{"formula": "CsMg4P2As", "sg": "P4/mmm", "xc": "GGA-PBEsol", "unit cell volume [Å³]": 202.6, "number of atoms in the cell": 8}